Computed values

According to r2SCAN meta-GGA, orthorhombic Ca₃Au₂Ge₃ (Cmcm, #63) has a volume of the unit cell of 707.2 Å³, a number of formula units Z of 4 and a volume per atom of 22.10 Å³.
At the r2SCAN meta-GGA level, La2AlO2 (I4/mmm) shows a volume of the unit cell (Z = 2) of 234.9 Å³ and a volume per atom of 23.49 Å³.
According to r2SCAN+rVV10, cubic LiPtZn₂ (F4̄3m, #216) has a conventional cell volume of 212.6 Å³ and a number of atoms in the cell of 16.
According to r2SCAN meta-GGA, Ni6SiTe2 (I4mm) has a volume of the unit cell (Z = 2) of 253.8 Å³.